Formula & Symmetry & Method & Result \\
\hline
Zn$_4$HgTe$_5$ & Imm2, No. 44 & DFT-PBE & cell volume V 616.8 Å³; number of formula units Z 2 \\
Ga2TiF6 & C2/m & r²SCAN+U+rVV10 & cell volume V 271.3 Å³; number of formula units Z 2; volume per atom 15.07 Å³ \\
indium sulfide & C2/m, No. 12 & DFT-r2SCAN & cell volume V 478.4 Å³; number of atoms in the cell 20 \\
Ta$_3$Pd & Pm$\bar{3}$n, No. 223 & DFT-HSE06 & cell volume V 137.7 Å³; number of atoms in the cell 8; volume per atom 17.21 Å³ \\
zinc silicon arsenide & P3m1, No. 156 & DFT-PBEsol & cell volume V (4 atoms) 86.58 Å³ \\
ordered Hf$_{0.5}$Zr$_{0.5}$SSe & P2/m, No. 10 & rVV10 & cell volume V 146.7 Å³; number of atoms in the cell 6 \\
TlPa$_3$O$_8$ & P$\bar{3}$m1, No. 164 & r²SCAN+rVV10 & cell volume V 354.7 Å³; number of formula units Z 2 \\
CaZnSi2N4 & I-4 & WC & cell volume V 179.8 Å³; number of formula units Z 2 \\
alpha-titanium & P6$_3$/mmc, No. 194 & EAM (force field) & cell volume V 35.74 Å³; number of atoms in the cell 2 \\
hcp cadmium & P6$_3$/mmc, No. 194 & revPBE+D3 & cell volume V (2 atoms) 41.60 Å³ \\
HfMoN & P4/nmm, No. 129 & optB88-vdW & cell volume V (Z = 2) 79.56 Å³ \\
Ba$_2$SbTaO$_6$ & Fm$\bar{3}$m, No. 225 & DFT (LDA) & cell volume V (Z = 4) 596.1 Å³ \\
Al$_4$AsPSb$_2$ & Pm, No. 6 & DFT-PBE & cell volume V 207.1 Å³; number of formula units Z 1; volume per atom 25.89 Å³ \\
ordered CdS$_{0.25}$Se$_{0.5}$Te$_{0.25}$ & Amm2, No. 38 & DFT (LDA) & cell volume V (16 atoms) 450.4 Å³; volume per atom 28.15 Å³ \\
WMoSe$_4$ & Pmmn, No. 59 & PET-OMat-S+D3(BJ) (machine-learned potential) & cell volume V 238.6 Å³; number of formula units Z 2; volume per atom 19.88 Å³ \\
YZr$_2$Ni & P4mm, No. 99 & SCAN & cell volume V 86.36 Å³; number of atoms in the cell 4 \\